Crystal & Symmetry & System & Functional & Lowest Γ-point phonon frequency excluding acoustic modes (imaginary reported as negative) [cm^-1] \\
\hline
ZrAg4Te3S & Cm & in the Ag4TiTe3S lattice & PBEsol & 30.00 \\
Lu2PtO2 & I4/mmm & - & SevenNet-l3i5 (machine-learned potential) & 40.81 \\